Q: What does PET-OMAD-S (machine-learned potential) give for In₂B₃P₃As₂ (R3m)?
A: The unit cell volume (hexagonal axes, 30 atoms) is 502.7 Å³.

Task: estimate the PBE result for Ga₅AlSb₆ (Cm).
Answer: cell volume V (Z = 2) 721.5 Å³

Task: estimate the r²SCAN+U result for rhombohedral perovskite lanthanum chromium oxide.
Answer: unit cell volume (hexagonal axes, Z = 6) 352.8 Å³

Task: estimate the r²SCAN+SOC result for NaCl-type cadmium selenide.
Answer: unit-cell volume 183.7 Å³, number of formula units Z 4 and volume per atom 22.97 Å³

Task: estimate the MS2 result for Ba₄SnP (P4/mmm).
Answer: unit-cell volume 254.6 Å³ and number of atoms in the cell 6

Task: estimate the r²SCAN+rVV10 result for Sr₂Bi₂O₂S₃ (C2/m).
Answer: conventional cell volume 403.6 Å³ and number of atoms in the cell 18

Q: What does r²SCAN+rVV10 give for LiPtHg (F4̄3m)?
A: The unit cell volume is 237.5 Å³, the number of atoms in the cell is 12 and the volume per atom is 19.79 Å³.

Q: What does r²SCAN+rVV10 give for HgThTe₄ (P4/nbm)?
A: The cell volume V (12 atoms) is 432.7 Å³ and the volume per atom is 36.06 Å³.

Q: What does r²SCAN+D3(BJ) give for ordered HfSe₀.₅S₁.₅ (P3̄m1)?
A: The cell volume V is 277.7 Å³ and the number of atoms in the cell is 12.

Q: What does mBEEF give for CsInCl₂ (R3̄m)?
A: The conventional cell volume (hexagonal axes) is 471.7 Å³, the number of formula units Z is 3 and the volume per atom is 39.31 Å³.

Q: What does PBEsol give for Ba₂Ca₂Zn₂Bi₃As (Cm)?
A: The conventional cell volume is 613.0 Å³ and the number of atoms in the cell is 20.

Task: estimate the r²SCAN result for LaSbO₂Cl₂ (Pm).
Answer: unit cell volume 114.3 Å³ and number of atoms in the cell 6

Task: estimate the LAK result for RuNiCo₂ (P4/mmm) (remark: doubtful).
Answer: conventional cell volume (Z = 1) 50.26 Å³ and volume per atom 12.56 Å³

Task: estimate the PET-OMat-S (machine-learned potential) result for LaHfC (Pmmn).
Answer: cell volume 129.1 Å³ and number of formula units Z 2

Task: estimate the PBEsol result for Co₃AgC (Pm3̄m).
Answer: cell volume V 53.17 Å³, number of atoms in the cell 5 and volume per atom 10.63 Å³

Q: What does PBEsol give for AgPb₁₁Sn₄Te₁₆ (I4/mmm)?
A: The cell volume V (64 atoms) is 2058 Å³ and the volume per atom is 32.16 Å³.

Task: estimate the vdW-DF2 result for BaTiAs₂ (P6₃/mmc).
Answer: cell volume 216.7 Å³, number of formula units Z 2 and volume per atom 27.09 Å³

Task: estimate the r²SCAN result for GaAlB2As4 (Ima2).
Answer: conventional cell volume 582.3 Å³ and number of atoms in the cell 32

Task: estimate the r²SCAN result for Rb₃CoAg₂H₉ (R3̄m).
Answer: cell volume (hexagonal axes) 640.4 Å³ and number of atoms in the cell 45

Q: What does r²SCAN+D3(BJ) give for K₂AuBi (Cmcm)?
A: The cell volume V (16 atoms) is 546.9 Å³.

Task: estimate the PET-OMAD-S (machine-learned potential) result for InBiTe₂ (R3m).
Answer: unit cell volume (hexagonal axes) 393.3 Å³ and number of atoms in the cell 12

Task: estimate the PBE result for Fe₂Zn (Fd3̄m).
Answer: conventional cell volume 303.1 Å³ and number of atoms in the cell 24

Q: What does r²SCAN give for MgAl2TiO6 (R3)?
A: The unit cell volume (hexagonal axes) is 277.8 Å³, the number of atoms in the cell is 30 and the volume per atom is 9.260 Å³.

Task: estimate the revPBE result for TiCoSi (P6̄2m).
Answer: unit cell volume 118.9 Å³ and number of formula units Z 3